Computed values

VPd$_{4}$Pt$_{3}$ (space group No. 71) by r2SCAN + spin-orbit coupling -> orbital moments (spins along c, V) 0.042 μB
Na$_{2}$MnCr$_{2}$Se$_{6}$ (space group No. 12) by r2SCAN + spin-orbit coupling -> orbital moments (spins along b, Mn) 0.023 μB
Rb3Cd2CrCl9 (space group C2/m) by r2SCAN + spin-orbit coupling -> orbital moments (spins along [1 0 −0.79], Cr) -0.032 μB
VMoFe2 (space group P4/mmm) by r2SCAN + spin-orbit coupling -> orbital moments (spins along c, V) -0.021 μB, orbital moments (spins along c, Fe) 0.049 μB, orbital moments (spins along a, V) -0.027 μB, orbital moments (spins along a, Fe) 0.049 μB
Mg$_{2}$Co$_{2}$In (space group No. 127) by r2SCAN + spin-orbit coupling -> orbital moments (spins along c, Co) 0.074 μB, orbital moments (spins along a, Co) 0.070 μB
TiCo$_{4}$Zn$_{3}$ (space group No. 139) by r2SCAN + spin-orbit coupling -> orbital moments (spins along [1 −1 0], Co) 0.069 μB, orbital moments (spins along c, Co) 0.053 μB
YCo$_{2}$Ni (space group No. 166) by r2SCAN + spin-orbit coupling -> orbital moments (spins along c, Co) 0.077 μB, orbital moments (spins along a, Co) 0.063 μB
Co2Zn2Ge (space group P4/mbm) by r2SCAN + spin-orbit coupling -> orbital moments (spins along c, Co) 0.050 μB, orbital moments (spins along a, Co) 0.057 μB
TaMnP (space group No. 62) by r2SCAN + spin-orbit coupling -> orbital moments (spins along c, Ta) 0.004 μB, orbital moments (spins along c, Mn) 0.067 μB, orbital moments (spins along b, Mn) 0.079 μB
HfVMn2 (space group Fm-3m) by r2SCAN + spin-orbit coupling -> orbital moments (spins along a, Hf) -0.022 μB, orbital moments (spins along a, V) -0.035 μB, orbital moments (spins along a, Mn) -0.014 μB
ZrFeP (space group No. 62) by r2SCAN + spin-orbit coupling -> orbital moments (spins along b, Zr) -0.001 μB, orbital moments (spins along a, Fe) 0.054 μB
TiCoRhGa (space group No. 216) by r2SCAN + spin-orbit coupling -> orbital moments (spins along c, Co) 0.038 μB, orbital moments (spins along a, Co) 0.038 μB, orbital moments (spins along a, Rh) 0.004 μB
Mn$_{2}$AgZn$_{9}$ (space group No. 123) by r2SCAN + spin-orbit coupling -> orbital moments (spins along c, Ag) 0.005 μB, orbital moments (spins along a, Ag) 0.005 μB
CrNiRh$_{2}$ (space group No. 123) by r2SCAN + spin-orbit coupling -> orbital moments (spins along c, Ni) 0.061 μB, orbital moments (spins along a, Cr) 0.000 μB, orbital moments (spins along a, Ni) 0.046 μB
Rh$_{2}$CrIn (space group No. 225) by r2SCAN + spin-orbit coupling -> orbital moments (spins along [1 1 −1], Rh) -0.021 μB, orbital moments (spins along [1 −1 0], Rh) -0.005 μB
NbCoRuIn (space group No. 216) by r2SCAN + spin-orbit coupling -> orbital moments (spins along c, Co) 0.056 μB, orbital moments (spins along a, Co) 0.053 μB